Mg2Hg2S3Se (P3m1, No. 156) was studied in DFT-HSE06, where its minimum optical phonon frequency ω_min at the Γ point (imaginary modes negative) equals 23.81 cm⁻¹.

Pd3LiAg2O6 (P2/m, No. 10) was studied in SevenNet-0 (machine-learned potential), where its minimum optical phonon frequency ω_min at the Γ point (imaginary modes negative) equals 70.94 cm⁻¹.

Pt4PdCo7 (P-1) was studied in PET-OMat-S (machine-learned potential), where its minimum optical phonon frequency ω_min at the Γ point (imaginary modes negative) equals 72.78 cm⁻¹.

Within rVV10, CO2 (P42/mnm, No. 136) (under 6 GPa) is found to have a minimum optical phonon frequency ω_min at the Γ point (imaginary modes negative) of 158.7 cm⁻¹.

Within DFT (LDA), BaSiF6 (R-3m) (+3% uniaxial strain along [0001], other dimensions held) is found to have a minimum optical phonon frequency ω_min at the Γ point (imaginary modes negative) of -58.36 cm⁻¹.

BaSnZnSb2 (Cmc21, No. 36) was studied in DFT-r2SCAN, where its minimum optical phonon frequency ω_min at the Γ point (imaginary modes negative) equals 44.77 cm⁻¹.

Within DFT-PBEsol, KLiTe (P-6m2, No. 187) is found to have a minimum optical phonon frequency ω_min at the Γ point (imaginary modes negative) of 91.90 cm⁻¹, an average high-frequency dielectric constant of 4.386, a mean κ_lat (T = 300 K) of 1.679 W/m·K, a lattice thermal conductivity perpendicular to the c axis at 300 K of 2.080 W/m·K, a phonon thermal conductivity along the c-axis at 300 K of 0.878 W/m·K and an average lattice thermal conductivity of the isotopically pure crystal at 300 K of 1.780 W/m·K.

Sc2TeSe3 (P1) (-4.5% biaxial strain in the (010) plane) was studied in DFT-PBEsol, where its minimum optical phonon frequency ω_min at the Γ point (imaginary modes negative) equals 41.04 cm⁻¹.

D023 Pd3In (+1% isotropic strain within the (100) plane) was studied in DFT-r2SCAN, where its minimum optical phonon frequency ω_min at the Γ point (imaginary modes negative) equals 92.79 cm⁻¹.

In5Ga2P7 (R3m, No. 160) was studied in PET-OMAD-S (machine-learned potential), where its minimum optical phonon frequency ω_min at the Γ point (imaginary modes negative) equals 31.65 cm⁻¹, its mean κ_lat (T = 300 K) equals 26.78 W/m·K, its lattice thermal conductivity perpendicular to the c axis at 300 K equals 28.54 W/m·K, its phonon thermal conductivity along the c-axis at 300 K equals 23.27 W/m·K and its average lattice thermal conductivity of the isotopically pure crystal at 300 K equals 27.05 W/m·K.

Ag2BiSbSe4 (Imma, No. 74) was studied in PET-MAD-S 1.6 (machine-learned potential), where its minimum optical phonon frequency ω_min at the Γ point (imaginary modes negative) equals 31.33 cm⁻¹.

LaTiAlGe2 (I-4m2, No. 119) was studied in DFT-PBEsol, where its minimum optical phonon frequency ω_min at the Γ point (imaginary modes negative) equals 116.4 cm⁻¹.

Within optPBE-vdW, ZrSe5 (Cmcm, No. 63) (-2.4% axial strain along [001] at fixed cross-section) (remark: doubtful) is found to have a minimum optical phonon frequency ω_min at the Γ point (imaginary modes negative) of -38.72 cm⁻¹.

Within DFT-r2SCAN, Ag2CO3 (P21/m, No. 11) (+0.75% isotropic strain within the (010) plane) is found to have a minimum optical phonon frequency ω_min at the Γ point (imaginary modes negative) of 14.93 cm⁻¹.

Within DFT-r2SCAN, MgPb2SnSe4 (C2/m) (at 1 GPa) is found to have a minimum optical phonon frequency ω_min at the Γ point (imaginary modes negative) of 47.79 cm⁻¹.

Within vdW-DF2, Li2SiF6 (P-31m, No. 162) is found to have a minimum optical phonon frequency ω_min at the Γ point (imaginary modes negative) of 164.6 cm⁻¹.

Within SevenNet-0+D3(BJ) (machine-learned potential), HfGeO4 (C2/m, No. 12) is found to have a minimum optical phonon frequency ω_min at the Γ point (imaginary modes negative) of 81.12 cm⁻¹.

GeC (P-6m2) (-3% biaxial strain in the (0001) plane) was studied in DFT-PBEsol, where its minimum optical phonon frequency ω_min at the Γ point (imaginary modes negative) equals 97.04 cm⁻¹.

Within HSE12s, cubic antiperovskite Ca3AuN is found to have a minimum optical phonon frequency ω_min at the Γ point (imaginary modes negative) of 72.31 cm⁻¹.

Within DFT-PBEsol, Cs2CdCl3I (I4mm, No. 107) is found to have a minimum optical phonon frequency ω_min at the Γ point (imaginary modes negative) of 32.88 cm⁻¹, an average high-frequency dielectric constant of 3.231, a polarization-averaged long-wavelength refractive index of 1.798 and a ne − no of -0.013.

Within HSE06+D3, alpha-KrF2 (under 8 GPa) is found to have a minimum optical phonon frequency ω_min at the Γ point (imaginary modes negative) of 217.6 cm⁻¹.

MnBeZn2O4 (I-42m, No. 121) was studied in PBE0, where its minimum optical phonon frequency ω_min at the Γ point (imaginary modes negative) equals 155.9 cm⁻¹.

AgBi3O6 (P2/m, No. 10) was studied in MACE-MPA-0 (machine-learned potential), where its minimum optical phonon frequency ω_min at the Γ point (imaginary modes negative) equals 50.27 cm⁻¹.

RuNi4 (I4/m, No. 87) was studied in DFT-PBEsol, where its minimum optical phonon frequency ω_min at the Γ point (imaginary modes negative) equals 189.7 cm⁻¹.

InB3As4 (R3m, No. 160) (under 10 GPa) was studied in DFT-PBEsol, where its minimum optical phonon frequency ω_min at the Γ point (imaginary modes negative) equals 28.67 cm⁻¹.

Within DFT-PBEsol, Hf4C2SiSn (P-6m2, No. 187) is found to have a minimum optical phonon frequency ω_min at the Γ point (imaginary modes negative) of 59.45 cm⁻¹, a basal-plane ρe-ph at 300 K of 16.50 μΩ-cm, a c-axis electron-phonon resistivity at 300 K of 38.93 μΩ-cm, an electron-phonon coupling constant λ of 0.326 and an electron MFP at 300 K of 10.04 nm.

In3Ga2P3Sb2 (R3m) was studied in DFT-PBEsol, where its minimum optical phonon frequency ω_min at the Γ point (imaginary modes negative) equals 24.70 cm⁻¹.

Within optPBE-vdW, Hg3In3As2PSe3 (Cm, No. 8) (+4.5% isotropic strain within the (010) plane) is found to have a minimum optical phonon frequency ω_min at the Γ point (imaginary modes negative) of 24.26 cm⁻¹.

Within DFT-PBEsol, CrMoSi4C6 (P3m1, No. 156) is found to have a minimum optical phonon frequency ω_min at the Γ point (imaginary modes negative) of 79.73 cm⁻¹.

IrRh4Al5 (P4/m, No. 83) was studied in DFT-PBEsol, where its minimum optical phonon frequency ω_min at the Γ point (imaginary modes negative) equals 113.2 cm⁻¹, its basal-plane ρe-ph at 300 K equals 5.508 μΩ-cm, its c-axis electron-phonon resistivity at 300 K equals 5.564 μΩ-cm, its electron-phonon coupling constant λ equals 0.119 and its electron MFP at 300 K equals 52.23 nm.

Pb3MgSe2Te2 (R3m, No. 160) was studied in DFT-PBEsol, where its minimum optical phonon frequency ω_min at the Γ point (imaginary modes negative) equals 39.36 cm⁻¹.

Within PET-OMat-S (machine-learned potential), In2Al2P3Sb (R3m) (+2% biaxial strain in the (11-20) plane) is found to have a minimum optical phonon frequency ω_min at the Γ point (imaginary modes negative) of 42.26 cm⁻¹.